Calculated properties

RPBE predicts that C14 Mn₂Sc has a volume of the unit cell of 183.5 Å³ and a number of atoms in the cell of 12. vdW-DF gives CaVAsO6 (Cm) a volume of the unit cell (Z = 2) of 270.9 Å³ and a volume per atom of 15.05 Å³. PET-OMat-S (machine-learned potential) gives GaAlAg₂SSe₃ (P1, no. 1) a volume of the unit cell (8 atoms) of 196.3 Å³. DFT-LDA predicts that CaAl2Si2O7(OH)2·H2O (Cmcm) has a volume of the unit cell of 651.3 Å³ and a number of formula units Z of 4. r2SCAN+rVV10 gives SnLa₂Se₄ (I2₁2₁2₁, no. 24) a volume of the unit cell (28 atoms) of 750.1 Å³ and a volume per atom of 26.79 Å³. HSE06 hybrid DFT gives CdCu₂GeSe₂Te₂ (Fmm2, no. 42) a volume of the unit cell of 834.6 Å³ and a number of atoms in the cell of 32. r2SCAN+rVV10 gives P₄Se₅ (P2₁, no. 4) a volume of the unit cell (Z = 2) of 477.0 Å³. MACE-MPA-0 (machine-learned potential) predicts that GaIn₅P₃Sb₃ (P3m1, no. 156) has a volume of the unit cell (12 atoms) of 362.2 Å³ and a volume per atom of 30.19 Å³. r2SCAN meta-GGA predicts that Al₂Fe₂YB (P4/mmm, no. 123) has a volume of the unit cell of 88.02 Å³, a number of formula units Z of 1 and a volume per atom of 14.67 Å³. GGA-PBE predicts that Ga₃P₂As (P3m1, no. 156) has a volume of the unit cell of 132.9 Å³, a number of formula units Z of 1 and a volume per atom of 22.16 Å³. GGA-PBEsol gives Ti₆C (P3̄1m, no. 162) a volume of the unit cell (7 atoms) of 107.4 Å³. r2SCAN+rVV10 predicts that AlPd₅I₂ (I4/mmm, no. 139) has a volume of the unit cell (16 atoms) of 324.2 Å³ and a volume per atom of 20.26 Å³.